Calculated properties

DFT (r2SCAN) gives Cu4In3AlO8 (P2/m) a volume of the conventional unit cell of 204.2 Å³, a number of formula units Z of 1 and a volume per atom of 12.76 Å³. hybrid DFT (HSE06) predicts that Nb3PtN (Pmmm) has a unit cell volume (Z = 1) of 73.51 Å³. r2SCAN+rVV10 gives Ru2InSb5 (P21) a unit cell volume of 1905 Å³ and a number of atoms in the cell of 80. SOGGA predicts that Zr5Te (C2/m) (remark: doubtful: it relaxed to a cell whose proportions differ from the given one's by over 8%) has a unit cell volume (Z = 2) of 261.4 Å³. DFT (r2SCAN) gives BaGeSi3O9 (P-6c2) a cell volume of 361.5 Å³ and a number of formula units Z of 2. hybrid DFT (HSE06) gives Ga5AlN2Sb4 (P3m1) a unit-cell volume of 274.2 Å³ and a number of formula units Z of 1. DFT-PBEsol gives Hg2SnGeBi3P (P1) a unit cell volume of 251.4 Å³ and a number of formula units Z of 1. DFT (r2SCAN) predicts that SnGeN2 (I-42d) has a cell volume of 230.9 Å³ and a number of formula units Z of 4. DFT (r2SCAN) predicts that NbMoN2 (P-6m2) has a conventional cell volume of 41.85 Å³, a number of formula units Z of 1 and a volume per atom of 10.46 Å³. SCAN+rVV10 gives CoPt2NiSi2 (R3m) a unit cell volume (hexagonal axes, 18 atoms) of 237.6 Å³. DFT (LDA) gives InAlAsP (Pmm2) a unit cell volume (4 atoms) of 93.97 Å³ and a volume per atom of 23.49 Å³. DFT (r2SCAN) gives Ta7W (Pm-3) a volume of the conventional unit cell (Z = 1) of 144.9 Å³ and a volume per atom of 18.11 Å³. WC gives RbIrF6 (R-3m) a unit cell volume (hexagonal axes) of 407.1 Å³ and a number of atoms in the cell of 24. N12 predicts that Sc5AgS8 (F-43m) has a cell volume (56 atoms) of 1183 Å³. DFT (LDA) gives Ag3BrI2 (Imm2) a unit cell volume (12 atoms) of 367.8 Å³. DFT (r2SCAN) gives OsCu72Si23 (P-6m2) a volume of the unit cell of 1120 Å³, a number of formula units Z of 1 and a volume per atom of 11.67 Å³.